Within MEAM (force field), Al2Ni in C2/c, no. 15 is found to have a cell volume V (Z = 4) of 159.8 Å³ and a volume per atom of 13.31 Å³.
Within PBEsol, Mn2Ga2Sn in P-3m1, no. 164 is found to have a unit cell volume (5 atoms) of 80.75 Å³.
Within LDA, Cs2CdPbI6 in Fm-3m, no. 225 is found to have a cell volume V (Z = 4) of 1704 Å³.
MnFe8 in Fmmm, no. 69 was studied in r2SCAN, where its unit cell volume (36 atoms) equals 428.8 Å³.